monoclinic Er1 H5 Ru1 [C2/m] / r²SCAN / unit-cell volume: 261.0 Å³ / number of formula units Z: 4 / volume per atom: 9.320 Å³
monoclinic Au1 Ba2 I1 O2 [C2/m] / r2SCAN+rVV10 / unit cell volume: 357.2 Å³ / number of formula units Z: 2